Task: estimate the r²SCAN result for Mg4Rh2SnGe (space group P-6m2).
Answer: shear elastic modulus 48.3 GPa, Young modulus 123 GPa, Poisson's ratio 0.28, density ρ 5.61 g/cm3, bulk modulus 87.8 GPa and Ranganathan–Ostoja-Starzewski anisotropy index 0.28

Task: estimate the r2SCAN+U result for Rb2PbCoO4 (space group I-4).
Answer: electron effective mass 0.35 m_e

Q: What does r2SCAN+rVV10 give for MoSi<sub>2</sub>O<sub>7</sub> (space group P2<sub>1</sub>)?
A: The volume is 13 A^3/atom.

Task: estimate the r²SCAN result for Sr<sub>3</sub>Sc(BO<sub>3</sub>)<sub>3</sub> (space group R-3) (T = 600 K).
Answer: third-order anharmonic force in classically sampled thermal configurations as a percent of the harmonic force 19, percentage contribution of four-phonon processes to the scattering of heat-carrying phonons 18 and percentage contribution of tunneling to thermal conductivity 46